Q: What does r²SCAN give for Cu2FeSiS4 in I-42m?
A: The rms thermal displacement of S atoms parallel to c at 298 K is 0.090 Å and the u$_{rms}$ of S perpendicular to c at 298 K is 0.090 Å.

Task: estimate the r²SCAN result for tetragonal GaMnNi$_{2}$ in I4/mmm.
Answer: rms thermal displacement of Ni atoms parallel to c at 298 K 0.080 Å, u$_{rms}$ of Ni perpendicular to c at 298 K 0.072 Å, rms thermal displacement of Mn atoms parallel to c at 298 K 0.075 Å, u$_{rms}$ of Mn perpendicular to c at 298 K 0.069 Å, rms thermal displacement of Ga atoms parallel to c at 298 K 0.078 Å and u$_{rms}$ of Ga perpendicular to c at 298 K 0.069 Å

Task: estimate the r²SCAN result for rhombohedral MoLa$_{6}$O$_{12}$ in R$\bar{3}$.
Answer: rms thermal displacement of La atoms parallel to c at 298 K 0.073 Å, u$_{rms}$ of La perpendicular to c at 298 K 0.074 Å, rms thermal displacement of Mo atoms parallel to c at 298 K 0.065 Å, u$_{rms}$ of Mo perpendicular to c at 298 K 0.063 Å, rms thermal displacement of O atoms parallel to c at 298 K 0.088 Å and u$_{rms}$ of O perpendicular to c at 298 K 0.091 Å

Q: What does r²SCAN give for hexagonal ZnRbF$_{3}$?
A: The rms thermal displacement of Rb atoms parallel to c at 298 K is 0.118 Å, the u$_{rms}$ of Rb perpendicular to c at 298 K is 0.109 Å, the rms thermal displacement of Zn atoms parallel to c at 298 K is 0.081 Å, the u$_{rms}$ of Zn perpendicular to c at 298 K is 0.086 Å, the rms thermal displacement of F atoms parallel to c at 298 K is 0.115 Å and the u$_{rms}$ of F perpendicular to c at 298 K is 0.115 Å.

Task: estimate the r²SCAN result for Ag6GeO4(SeO4) in I41/amd.
Answer: rms thermal displacement of Ag atoms parallel to c at 298 K 0.119 Å, u$_{rms}$ of Ag perpendicular to c at 298 K 0.119 Å, rms thermal displacement of Ge atoms parallel to c at 298 K 0.089 Å, u$_{rms}$ of Ge perpendicular to c at 298 K 0.088 Å, rms thermal displacement of Se atoms parallel to c at 298 K 0.093 Å and u$_{rms}$ of Se perpendicular to c at 298 K 0.091 Å

Q: What does r²SCAN give for Cu2CdSiTe2S2 in C2?
A: The RMS atomic displacement (S, a axis, 298 K) is 0.096 Å, the square root of the b-axis mean-square displacement of S at 298 K is 0.103 Å and the rms thermal displacement of S atoms parallel to c at 298 K is 0.101 Å.

Task: estimate the r²SCAN result for 2H-AgInO2 in P63/mmc.
Answer: rms thermal displacement of Ag atoms parallel to c at 298 K 0.074 Å, u$_{rms}$ of Ag perpendicular to c at 298 K 0.137 Å, rms thermal displacement of In atoms parallel to c at 298 K 0.087 Å, u$_{rms}$ of In perpendicular to c at 298 K 0.069 Å, rms thermal displacement of O atoms parallel to c at 298 K 0.079 Å and u$_{rms}$ of O perpendicular to c at 298 K 0.085 Å

Q: What does r²SCAN give for trigonal GaInCu$_{2}$O$_{4}$ in P$\bar{3}$m1?
A: The rms thermal displacement of Cu atoms parallel to c at 298 K is 0.064 Å, the u$_{rms}$ of Cu perpendicular to c at 298 K is 0.128 Å, the rms thermal displacement of In atoms parallel to c at 298 K is 0.090 Å, the u$_{rms}$ of In perpendicular to c at 298 K is 0.063 Å, the rms thermal displacement of Ga atoms parallel to c at 298 K is 0.077 Å and the u$_{rms}$ of Ga perpendicular to c at 298 K is 0.070 Å.

Task: estimate the r²SCAN result for monoclinic CaAsP in C2.
Answer: RMS atomic displacement (P, a axis, 298 K) 0.093 Å, square root of the b-axis mean-square displacement of P at 298 K 0.096 Å and rms thermal displacement of P atoms parallel to c at 298 K 0.096 Å

Task: estimate the r2SCAN+rVV10 result for CaSn(H2PO2)6 in R-3.
Answer: rms thermal displacement of P atoms parallel to c at 298 K 0.123 Å, u$_{rms}$ of P perpendicular to c at 298 K 0.145 Å, rms thermal displacement of O atoms parallel to c at 298 K 0.135 Å and u$_{rms}$ of O perpendicular to c at 298 K 0.185 Å

Task: estimate the r²SCAN result for trigonal ZnBaOSe in P3m1.
Answer: rms thermal displacement of Ba atoms parallel to c at 298 K 0.140 Å, u$_{rms}$ of Ba perpendicular to c at 298 K 0.103 Å, rms thermal displacement of Zn atoms parallel to c at 298 K 0.105 Å, u$_{rms}$ of Zn perpendicular to c at 298 K 0.125 Å, rms thermal displacement of O atoms parallel to c at 298 K 0.107 Å and u$_{rms}$ of O perpendicular to c at 298 K 0.121 Å

Q: What does r2SCAN+U give for NiIn2SnO6 in R3?
A: The rms thermal displacement of O atoms parallel to c at 298 K is 0.078 Å and the u$_{rms}$ of O perpendicular to c at 298 K is 0.071 Å.

Task: estimate the r2SCAN+rVV10 result for RbTbCdTe3 in Cmcm.
Answer: RMS atomic displacement (Cd, a axis, 298 K) 0.126 Å, square root of the b-axis mean-square displacement of Cd at 298 K 0.153 Å, rms thermal displacement of Cd atoms parallel to c at 298 K 0.119 Å, RMS atomic displacement (Te, a axis, 298 K) 0.113 Å, square root of the b-axis mean-square displacement of Te at 298 K 0.126 Å and rms thermal displacement of Te atoms parallel to c at 298 K 0.119 Å

Task: estimate the r2SCAN+rVV10 result for tetragonal TiCu$_{2}$Cs$_{2}$Se$_{4}$ in P4$_{2}$/mcm.
Answer: rms thermal displacement of Cs atoms parallel to c at 298 K 0.132 Å, u$_{rms}$ of Cs perpendicular to c at 298 K 0.129 Å, rms thermal displacement of Cu atoms parallel to c at 298 K 0.135 Å, u$_{rms}$ of Cu perpendicular to c at 298 K 0.117 Å, rms thermal displacement of Ti atoms parallel to c at 298 K 0.097 Å and u$_{rms}$ of Ti perpendicular to c at 298 K 0.086 Å

Q: What does r²SCAN give for NaMnAs in P4/nmm?
A: The rms thermal displacement of Na atoms parallel to c at 298 K is 0.122 Å, the u$_{rms}$ of Na perpendicular to c at 298 K is 0.142 Å, the rms thermal displacement of Mn atoms parallel to c at 298 K is 0.102 Å, the u$_{rms}$ of Mn perpendicular to c at 298 K is 0.091 Å, the rms thermal displacement of As atoms parallel to c at 298 K is 0.095 Å and the u$_{rms}$ of As perpendicular to c at 298 K is 0.092 Å.

Task: estimate the r2SCAN+U result for AgFe(CO3)2 in R-3.
Answer: rms thermal displacement of Ag atoms parallel to c at 298 K 0.105 Å, u$_{rms}$ of Ag perpendicular to c at 298 K 0.111 Å, rms thermal displacement of Fe atoms parallel to c at 298 K 0.096 Å, u$_{rms}$ of Fe perpendicular to c at 298 K 0.072 Å, rms thermal displacement of C atoms parallel to c at 298 K 0.095 Å and u$_{rms}$ of C perpendicular to c at 298 K 0.076 Å

Q: What does r²SCAN give for triclinic AgCa$_{2}$F$_{6}$ in P$\bar{1}$?
A: The RMS atomic displacement (Ag, a axis, 298 K) is 0.092 Å, the square root of the b-axis mean-square displacement of Ag at 298 K is 0.091 Å, the rms thermal displacement of Ag atoms parallel to c at 298 K is 0.079 Å, the RMS atomic displacement (Ca, a axis, 298 K) is 0.088 Å, the square root of the b-axis mean-square displacement of Ca at 298 K is 0.091 Å and the rms thermal displacement of Ca atoms parallel to c at 298 K is 0.085 Å.

Q: What does r²SCAN give for orthorhombic Sr$_{4}$N$_{2}$Se in Cmcm?
A: The RMS atomic displacement (Sr, a axis, 298 K) is 0.112 Å, the square root of the b-axis mean-square displacement of Sr at 298 K is 0.101 Å, the rms thermal displacement of Sr atoms parallel to c at 298 K is 0.097 Å, the RMS atomic displacement (N, a axis, 298 K) is 0.126 Å, the square root of the b-axis mean-square displacement of N at 298 K is 0.110 Å and the rms thermal displacement of N atoms parallel to c at 298 K is 0.108 Å.

Q: What does r²SCAN give for monoclinic Sc$_{4}$SrSi$_{5}$O$_{17}$ in P2$_{1}$/m?
A: The RMS atomic displacement (Sr, a axis, 298 K) is 0.083 Å, the square root of the b-axis mean-square displacement of Sr at 298 K is 0.088 Å, the rms thermal displacement of Sr atoms parallel to c at 298 K is 0.085 Å, the RMS atomic displacement (Sc, a axis, 298 K) is 0.066 Å, the square root of the b-axis mean-square displacement of Sc at 298 K is 0.068 Å and the rms thermal displacement of Sc atoms parallel to c at 298 K is 0.064 Å.

Task: estimate the r2SCAN+U result for monoclinic USr$_{2}$Rb$_{3}$O$_{6}$ in C2/m.
Answer: RMS atomic displacement (U, a axis, 298 K) 0.063 Å, square root of the b-axis mean-square displacement of U at 298 K 0.063 Å, rms thermal displacement of U atoms parallel to c at 298 K 0.074 Å, RMS atomic displacement (O, a axis, 298 K) 0.091 Å, square root of the b-axis mean-square displacement of O at 298 K 0.092 Å and rms thermal displacement of O atoms parallel to c at 298 K 0.096 Å

Task: estimate the r2SCAN+rVV10 result for orthorhombic CuYBaSe$_{3}$ in Cmcm.
Answer: RMS atomic displacement (Cu, a axis, 298 K) 0.131 Å, square root of the b-axis mean-square displacement of Cu at 298 K 0.120 Å, rms thermal displacement of Cu atoms parallel to c at 298 K 0.115 Å, RMS atomic displacement (Se, a axis, 298 K) 0.090 Å, square root of the b-axis mean-square displacement of Se at 298 K 0.096 Å and rms thermal displacement of Se atoms parallel to c at 298 K 0.095 Å

Q: What does r²SCAN give for monoclinic HfTeO$_{5}$ in C2/c?
A: The RMS atomic displacement (Hf, a axis, 298 K) is 0.050 Å, the square root of the b-axis mean-square displacement of Hf at 298 K is 0.056 Å, the rms thermal displacement of Hf atoms parallel to c at 298 K is 0.063 Å, the RMS atomic displacement (Te, a axis, 298 K) is 0.044 Å, the square root of the b-axis mean-square displacement of Te at 298 K is 0.048 Å and the rms thermal displacement of Te atoms parallel to c at 298 K is 0.047 Å.

Task: estimate the r2SCAN+rVV10 result for K4Ru2OCl10 in I4/mmm.
Answer: rms thermal displacement of K atoms parallel to c at 298 K 0.153 Å, u$_{rms}$ of K perpendicular to c at 298 K 0.181 Å, rms thermal displacement of Ru atoms parallel to c at 298 K 0.101 Å, u$_{rms}$ of Ru perpendicular to c at 298 K 0.112 Å, rms thermal displacement of O atoms parallel to c at 298 K 0.103 Å and u$_{rms}$ of O perpendicular to c at 298 K 0.114 Å

Task: estimate the r2SCAN+U result for rhombohedral CrMgF$_{6}$ in R$\bar{3}$.
Answer: rms thermal displacement of Mg atoms parallel to c at 298 K 0.086 Å, u$_{rms}$ of Mg perpendicular to c at 298 K 0.089 Å, rms thermal displacement of Cr atoms parallel to c at 298 K 0.074 Å, u$_{rms}$ of Cr perpendicular to c at 298 K 0.077 Å, rms thermal displacement of F atoms parallel to c at 298 K 0.112 Å and u$_{rms}$ of F perpendicular to c at 298 K 0.109 Å